DFT (PBEsol) gives CaYO2Cl (space group C2/m) a volume of the conventional unit cell of 369.8 Å³ and a number of atoms in the cell of 20.

PET-OMat-S (machine-learned potential) gives Ni4Si3Ge (space group Pm, monoclinic) a unit cell volume of 99.98 Å³, a number of formula units Z of 1 and a volume per atom of 12.50 Å³.

DFT (r2SCAN) gives ZnMn2S4 (space group Fd-3m, cubic) a cell volume (56 atoms) of 1034 Å³.

DFT (r2SCAN) predicts that SrIrInGa (space group R3m, rhombohedral) has a unit cell volume (hexagonal axes) of 290.8 Å³, a number of atoms in the cell of 12 and a volume per atom of 24.23 Å³.

DFT (r2SCAN) predicts that Li2CdSiO4 (space group I-42m) has a unit cell volume (Z = 2) of 171.4 Å³ and a volume per atom of 10.71 Å³.

DFT (r2SCAN) predicts that TiAu3 (space group P4/mmm, tetragonal) has a unit cell volume (Z = 1) of 68.81 Å³.

DFT (r2SCAN) predicts that NaFe3N (space group P4mm, tetragonal) has a conventional cell volume of 60.75 Å³, a number of formula units Z of 1 and a volume per atom of 12.15 Å³.

DFT (r2SCAN) gives Np2O2Cl4F (space group Cmmm, orthorhombic) a unit cell volume of 424.1 Å³ and a number of atoms in the cell of 18.

DFT (r2SCAN) gives KI (space group Fm-3m) a cell volume V of 356.8 Å³ and a number of formula units Z of 4.

r2SCAN+D3(BJ) predicts that MgZn2N2 (space group P-3m1, trigonal) has a unit cell volume (Z = 1) of 53.45 Å³.

r2SCAN+rVV10 predicts that KNaV2N4 (space group P4/nmm, tetragonal) has a conventional cell volume of 214.9 Å³ and a number of formula units Z of 2.

hybrid DFT (HSE06) gives BaLaSbSe (space group R3m, rhombohedral) a unit cell volume (hexagonal axes) of 431.5 Å³ and a number of formula units Z of 3.

DFT (PBEsol) gives Mg2Zn3S2O3 (space group P1) a unit cell volume of 146.9 Å³ and a number of formula units Z of 1.

DFT (r2SCAN) gives Ra3BaO4 (space group Cmmm, orthorhombic) a cell volume of 367.4 Å³ and a number of formula units Z of 2.

hybrid DFT (HSE06) predicts that BaSr2NbSn2O9 (space group P3m1) has a unit cell volume (Z = 1) of 209.8 Å³.

DFT (r2SCAN) predicts that Sc5Co2IrIn2 (space group P4/mbm, tetragonal) has a cell volume V (Z = 2) of 376.6 Å³ and a volume per atom of 18.83 Å³.

r2SCAN+rVV10 gives Pt5Ge (space group P-3m1) a volume of the conventional unit cell of 181.2 Å³ and a number of formula units Z of 2.

DFT (r2SCAN) predicts that NaInTe (space group Pnma, orthorhombic) has a volume of the unit cell (12 atoms) of 379.8 Å³.

hybrid DFT (HSE06) gives GdTeSe2O (space group P4/nmm, tetragonal) a cell volume of 224.4 Å³ and a number of atoms in the cell of 10.

DFT (PBE) gives thallium gallium ditelluride (space group I4/mcm, tetragonal) a unit cell volume (Z = 4) of 514.2 Å³.

PET-MAD-S 1.6 (machine-learned potential) predicts that BiPd (space group P63/mmc, hexagonal) has a unit cell volume (Z = 2) of 90.57 Å³.

SevenNet-l3i5 (machine-learned potential) gives Zn3HgSe4 (space group Pmm2, orthorhombic) a conventional cell volume of 202.5 Å³, a number of formula units Z of 1 and a volume per atom of 25.32 Å³.

DFT (r2SCAN) predicts that NaNCS (space group R3m, rhombohedral) has a unit cell volume (hexagonal axes, Z = 3) of 232.3 Å³.

r2SCAN+rVV10 predicts that Sr2PbGe2 (space group Cmmm, orthorhombic) has a unit cell volume (10 atoms) of 285.3 Å³.

r2SCANh gives sodium lanthanum disulfide (space group I41/amd, tetragonal) a unit cell volume (Z = 4) of 408.2 Å³ and a volume per atom of 25.51 Å³.

r2SCAN+rVV10 predicts that TaRuN (space group P4/nmm, tetragonal) has a cell volume V of 71.63 Å³, a number of atoms in the cell of 6 and a volume per atom of 11.94 Å³.

DFT (PBEsol) predicts that Mg2Zr3In3 (space group C222, orthorhombic) has a conventional cell volume of 348.0 Å³ and a number of formula units Z of 2.

DFT-LDA gives Pb7GeO8 (space group Cm, monoclinic) a conventional cell volume (Z = 2) of 551.6 Å³.

PET-OMAD-S (machine-learned potential) predicts that Ag2TiSSe2 (space group Cmc21, orthorhombic) has a cell volume of 549.9 Å³ and a number of formula units Z of 4.

DFT (PBEsol) predicts that HfZrCrN3 (space group P3m1) has a cell volume of 62.82 Å³ and a number of formula units Z of 1.

DFT (PBEsol) gives rutile germanium(IV) oxide a conventional cell volume of 56.37 Å³ and a number of atoms in the cell of 6.

DFT (r2SCAN) predicts that CsLuCd3Te5 (space group P3m1, trigonal) has a cell volume of 368.1 Å³ and a number of formula units Z of 1.